According to PET-OMAD-S (machine-learned potential), the sodium platinum sulfide Na₂PtS₂ (space group Immm, no. 71) has a cell volume V (10 atoms) of 196.9 Å³ and a volume per atom of 19.69 Å³.

According to r²SCAN, the Sc-Pd-Sn compound Sc₃Pd₄Sn (space group Im3̄m, no. 229) has a cell volume V of 284.2 Å³, a number of atoms in the cell of 16 and a volume per atom of 17.76 Å³.

According to r²SCAN, the niobium molybdenum antimonide Nb₅MoSb₂ (space group P4̄m2, no. 115) has a cell volume V of 144.2 Å³, a number of atoms in the cell of 8 and a volume per atom of 18.02 Å³.

According to PET-OMAD-S (machine-learned potential), HgAlGaSe₂Te₂ (space group C2, no. 5) has a cell volume V (14 atoms) of 398.5 Å³.

At the SOGGA11 level, the barium gold phosphide Ba₂AuP (space group Fm3̄m, no. 225) shows a cell volume V of 500.9 Å³ and a number of formula units Z of 4.

According to r²SCAN, Ga₂Ge₂O₇ (space group P2₁/c, no. 14) has a cell volume V of 264.2 Å³ and a number of formula units Z of 2.

According to PET-OMat-S (machine-learned potential), the calcium bismuth tantalum oxide Ca₂BiTaO₆ (space group P4/mmm, no. 123) has a cell volume V (Z = 1) of 152.8 Å³ and a volume per atom of 15.28 Å³.

According to GGA-PBEsol, the barium strontium hafnium selenide Ba₃SrHf₂Se₈ (space group C2, no. 5) has a cell volume V of 903.8 Å³ and a number of formula units Z of 2.